{"formula": "Ga2BaSb2", "sg": "No. 62", "case": "(100) facet, top layer Sb, then Ga, from the bulk band edges", "xc": "r²SCAN+rVV10", "surface IP [eV]": 4.61}
{"formula": "TlMnSbI6", "sg": "P312", "case": "(11-20) surface, 11.3 Å film", "xc": "r2SCAN meta-GGA", "surface IP [eV]": 6.13}
{"formula": "NiO2", "sg": "No. 186", "case": "2D sheet, number of layers: 1", "xc": "rVV10", "surface IP [eV]": 8.31}
{"formula": "Ti4Sr3K2O11F2", "sg": "No. 139", "case": "(001) facet", "xc": "r²SCAN+rVV10", "surface IP [eV]": 3.70}
{"formula": "AuSb2F12", "sg": "No. 2", "case": "(100) facet, top layer F, then 2 F, from the bulk band edges", "xc": "HSE06 hybrid DFT", "surface IP [eV]": 10.48}
{"formula": "ordered SnS1.6Se0.4", "sg": "No. 12", "case": "2D sheet, N = 2 layers", "xc": "HSE06+D3(BJ)", "surface IP [eV]": 6.76}
{"formula": "Ta2Zn4O9", "sg": "No. 165", "case": "(0001) facet, top layer Zn, then 3 O, from the bulk band edges", "xc": "r2SCAN meta-GGA", "surface IP [eV]": 6.20}
{"formula": "BiMgBaH", "sg": "No. 156", "case": "(11-20) facet, 7.2 Å thick film", "xc": "HSE06 hybrid DFT", "surface IP [eV]": 4.48}
{"formula": "In7GaO12", "sg": "C2/c", "case": "(110) surface, ending in In over 3 O, from the bulk band edges", "xc": "HSE06 hybrid DFT", "surface IP [eV]": 7.41}
{"formula": "InAgTeSe", "sg": "No. 9", "case": "(11-1) facet, top layer Se, then In, from the bulk band edges", "xc": "HSE06 hybrid DFT", "surface IP [eV]": 5.73}
{"formula": "GaI2", "sg": "No. 5", "case": "(100) facet, 8.2 Å thick film", "xc": "rMS-RPBEl", "surface IP [eV]": 6.37}
{"formula": "cubic NiRbF3", "sg": "No. 221", "case": "(100) facet, top layer RbF, then NiF2, from the bulk band edges", "xc": "HSE06 hybrid DFT", "surface IP [eV]": 6.29}
{"formula": "HgCd4SeTe4", "sg": "No. 8", "case": "(010) facet, 4.5 Å thick film", "xc": "HISS", "surface IP [eV]": 6.10}
{"formula": "BiCa4PO", "sg": "No. 107", "case": "(100) facet, top layer BiCa4PO, then BiCa4PO, from the bulk band edges", "xc": "r2SCAN meta-GGA", "surface IP [eV]": 3.71}
{"formula": "Zr2SrO5", "sg": "No. 63", "case": "(010) facet", "xc": "r2SCAN meta-GGA", "surface IP [eV]": 5.62}
{"formula": "LiTa3O8", "sg": "P21/c", "case": "(001) surface, ending in O over O, from the bulk band edges", "xc": "r2SCAN meta-GGA", "surface IP [eV]": 9.42}
{"formula": "Al7YN8", "sg": "No. 8", "case": "(001) facet, top layer Al2N, then N, from the bulk band edges", "xc": "HSE06 hybrid DFT", "surface IP [eV]": 6.74}
{"formula": "cubic BaF2", "case": "(111) facet", "xc": "r²SCAN+rVV10", "surface IP [eV]": 7.66}
{"formula": "FeRaLiF6", "sg": "No. 149", "case": "(11-20) facet, 10.6 Å thick film", "xc": "HISS", "surface IP [eV]": 9.95}
{"formula": "Ba2MnO3", "sg": "C2/c", "case": "(010) surface, ending in half a plane of Mn4O2 over 2 O, from the bulk band edges", "xc": "HSE06 hybrid DFT", "surface IP [eV]": 3.67}
{"formula": "SrGe2O5", "sg": "No. 55", "case": "(100) facet", "xc": "r2SCAN meta-GGA", "surface IP [eV]": 6.26}
{"formula": "CsI2Br", "sg": "Pnma", "case": "(010) surface, 13.1 Å film", "xc": "r2SCAN meta-GGA", "surface IP [eV]": 6.02}
{"formula": "ScVO3", "sg": "Pnma", "case": "(001) surface, ending in 2 O over O, from the bulk band edges", "xc": "HSE06 hybrid DFT", "surface IP [eV]": 5.35}
{"formula": "AuLaO3", "sg": "No. 11", "case": "(100) facet, 15.3 Å thick film", "xc": "HSEsol", "surface IP [eV]": 5.25}
{"formula": "NiBaO2", "sg": "No. 63", "case": "(010) facet, top layer Ba, then 2 O, from the bulk band edges", "xc": "HSE06 hybrid DFT", "surface IP [eV]": 2.85}
{"formula": "Sc4BBrCl4", "sg": "No. 12", "case": "(010) facet, 3.6 Å thick film", "xc": "HSE06 hybrid DFT", "surface IP [eV]": 3.32}
{"formula": "GaInAg2Te4", "sg": "No. 82", "case": "(001) facet, top layer a half-occupied layer of Te, then AgGa, from the bulk band edges", "xc": "r²SCAN+rVV10", "surface IP [eV]": 4.87}
{"formula": "MnCaTeO6", "sg": "No. 149", "case": "(11-21) facet, top layer a half-occupied layer of O, then a half-occupied layer of CaO2, a half-occupied layer of O and MnTe, from the bulk band edges", "xc": "HSE06 hybrid DFT", "surface IP [eV]": 8.71}
{"formula": "IrSc6O12", "sg": "No. 148", "case": "(11-20) facet, top layer Sc, then O, from the bulk band edges", "xc": "HSE06 hybrid DFT", "surface IP [eV]": 5.64}
{"formula": "Hg3Tl2S4", "sg": "No. 15", "case": "(20-1) facet, top layer Tl, then S, Hg, Tl, HgS2 and S, from the bulk band edges", "xc": "HSE06 hybrid DFT", "surface IP [eV]": 5.95}
{"formula": "SnPb3Te4", "sg": "No. 123", "case": "(001) facet, top layer SnTe, then PbTe, from the bulk band edges", "xc": "r²SCAN+rVV10", "surface IP [eV]": 4.45}
{"formula": "MgGaNO", "sg": "Pca21", "case": "(100) surface, 11.2 Å film", "xc": "HISS", "surface IP [eV]": 6.09}